Calculated properties

Ga5Ag3 (Pmm2) was studied in DFT (r2SCAN), where its density ρ equals 8.06 g/cm³.
Within hybrid DFT (HSE06), Na2CsAs (Fm-3m) is found to have a density ρ of 3.657 g/cm³, an average nearest-neighbor distance of 3.345 Å, a lattice parameter along the a axis of 7.725 Å and a mean As-site bond distance (CN = 8) of 3.345 Å.
Within DFT (r2SCAN), Sn3Rh4Zr (I4/mmm) is found to have a density ρ of 10.5 g/cm³.
Ru3CoSc4 (I4/mmm) was studied in DFT (r2SCAN), where its density ρ equals 6.95 g/cm³, its E_hull (compound itself excluded from the hull) equals 8 meV atom⁻¹, its cohesive energy (E_coh) equals 5.47 eV per atom and its DOS(EF) equals 0.65 per eV per atom.
Cu7NaK6Te7 (P6_3/m) was studied in r2SCAN+rVV10, where its density ρ equals 4.61 g/cm³, its E_hull (compound itself excluded from the hull) equals 25 meV atom⁻¹ and its cohesive energy (E_coh) equals 3.19 eV per atom.
Within r2SCAN+rVV10, SiLaZrBOxNy glass (Si:La:Zr:B = 50:26:16:8, O:N = 80:20) (remark: a learned potential made the glass) is found to have a density ρ of 4.252 g/cm³, a Young's modulus of 93.1 GPa, an average cation coordination number of 5.09, a mean bond length of 2.070 Å and a formation energy per atom of -2.87 eV per atom.
Within hybrid DFT (HSE06), Sn3RbSb3 (P3m1) is found to have a density ρ of 5.35 g/cm³ and an E_hull (compound itself excluded from the hull) of 65 meV atom⁻¹.
Within r2SCAN+rVV10, amorphous Si53Zr21La14P12 oxide (remark: a learned potential made the glass) is found to have a density ρ of 3.51 g/cm³.
Within DFT (r2SCAN), Ag3Cl2F (I4/mmm) is found to have a density ρ of 5.94 g/cm³, an E_hull (compound itself excluded from the hull) of 15 meV atom⁻¹ and a cohesive energy (E_coh) of 2.81 eV per atom.
Si0.69Mg0.31O1.69 glass was studied in r2SCAN+rVV10 (remark: a learned potential made the glass), where its density ρ equals 2.525 g/cm³, its Young's modulus equals 78.806 GPa, its average cation coordination number equals 4.195, its mean bond length equals 1.760 Å and its formation energy per atom equals -2.956 eV per atom.
BaPdAl (P213) was studied in DFT (r2SCAN), where its density ρ equals 5.40 g/cm³, its cohesive energy (E_coh) equals 3.89 eV per atom and its DOS(EF) equals 0.644 per eV per atom.
Rh3ScGe2 (Imma) was studied in DFT (r2SCAN), where its density ρ equals 8.48 g/cm³, its E_hull (compound itself excluded from the hull) equals 98 meV atom⁻¹, its cohesive energy (E_coh) equals 5.43 eV per atom and its DOS(EF) equals 0.14 per eV per atom.
V4ZnSi7 (C2/c) was studied in DFT (r2SCAN), where its density ρ equals 5.07 g/cm³, its E_hull (compound itself excluded from the hull) equals 72 meV atom⁻¹, its cohesive energy (E_coh) equals 4.77 eV per atom and its DOS(EF) equals 0.42 per eV per atom.
Within DFT (r2SCAN), ordered Al0.75Ga0.25Sb (P-43m) is found to have a density ρ of 4.514 g/cm³, an average nearest-neighbor distance of 2.668 Å, a lattice parameter along the a axis of 6.167 Å, an average bond length from Ga to its 4 closest atoms of 2.665 Å and an average bond length from Al to its 4 closest atoms of 2.672 Å.
Within r2SCAN+rVV10, amorphous Ge41S59 (remark: a learned potential made the glass) is found to have a density ρ of 3.175 g/cm³, a Young's modulus of 24.322 GPa, a CN_avg of 2.783, a mean bond length of 2.282 Å and a formation energy per atom of -0.237 eV per atom.
Within DFT (r2SCAN), ordered Sn0.3Ge0.5Si0.2O2 (Cmm2) is found to have a density ρ of 6.20 g/cm³, an E_hull (compound itself excluded from the hull) of 90 meV atom⁻¹ and a cohesive energy (E_coh) of 5.16 eV per atom.